Simulation summary

At the DFT-r2SCAN level, Mg6PdGa2 [P-62m] shows a Pd 4d partial density of states at the Fermi level per eV per Pd atom of 0.11, a Ga 4s partial density of states at the Fermi level per eV per Ga atom of 0.045 and a Ga 4p partial density of states at the Fermi level per eV per Ga atom of 0.72. According to r2SCAN shifted to the HSE06 gap, K3NdSm2O6 [C2/m] has a refractive index in the long-wavelength limit of 1.83, a high-frequency relative permittivity of 3.36, a n(589 nm) of 1.86, a long-wavelength birefringence of 0.087, a birefringence at a wavelength of 589 nm of 0.095 and an Abbe coefficient of 38.